formula & space group & theory & remark & bulk/shear modulus ratio & P-wave velocity V$_{P}$ [km/s] & S-wave velocity V$_{S}$ [km/s] & average sound velocity [km/s] & Debye temperature (Θ$_{D}$) [K] & κ$_{L}$,min [W/(m·K)] \\
\hline
Bi₂IrZr₆ & P-62m & DFT-r2SCAN & metallic, and in good metals electrons carry most of the heat & 1.91 & 4.60 & 2.55 & 2.84 & 299 & 0.67 \\
Mg-Ru-Ir-Sn compound Mg$_{3}$Ru$_{2}$IrSn$_{3}$ & #189 & DFT-r2SCAN & metallic, and in good metals electrons carry most of the heat & 2.30 & 4.72 & 2.48 & 2.77 & 318 & 0.80 \\
SnSc$_{6}$Ge$_{2}$Se$_{3}$ & #12 & DFT-r2SCAN & metallic, and in good metals electrons carry most of the heat & 1.71 & 5.23 & 3.00 & 3.33 & 356 & 0.81 \\
dysprosium osmium boride (Dy$_{2}$OsB$_{6}$) & #55 & DFT-r2SCAN & metallic, and in good metals electrons carry most of the heat & 1.09 & 6.98 & 4.48 & 4.92 & 665 & 1.8 \\
InS$_{2}$H & #31 & DFT-r2SCAN & - & 2.19 & 4.57 & 2.43 & 2.72 & 306 & 0.75 \\
calcium gallium sulfide (CaGa$_{2}$S$_{4}$) & #70 & DFT-r2SCAN & - & 1.72 & 5.01 & 2.86 & 3.18 & 338 & 0.76 \\
ordered Hf$_{0.5}$Ti$_{0.5}$ & #63 & DFT-r2SCAN & metallic, and in good metals electrons carry most of the heat & 1.81 & 4.47 & 2.52 & 2.81 & 309 & 0.72 \\
Nb$_{3}$AsSe$_{3}$ & #176 & DFT-r2SCAN & metallic, and in good metals electrons carry most of the heat & 1.71 & 4.83 & 2.77 & 3.07 & 328 & 0.74 \\